Computed values

Compound; Space group; System; Method; Result; lab value
Ba₂BiScO₆; Fm-3m; -; r2SCAN, of the electrons alone, at long wavelengths; "optical index n 2.150; optical birefringence 0.000"; -
ordered Al₀.₇₅In₀.₂₅N; P6₃mc; -; PET-OMat-S (machine-learned potential); mixing energy relative to AlN and InN in the P63mc structure 39.67 meV/atom; -
gallium(III) arsenide; -; (111) biaxial strain, ε = -1.5%; PBEsol; "total energy per atom referenced to zero strain 5.371 meV/atom; direction-averaged in-plane stress σip (positive for tension) -2.540 GPa"; -
zirconium(IV) nitride; R-3; -; PBE; "crystal density 4.30 g/cm^3; energy relative to competing phases 228 meV/atom; cohesion energy 6.98 eV atom⁻¹"; Zr3N4 (cubic (c-Zr3N4), I-43d): density 7.15 g/cm³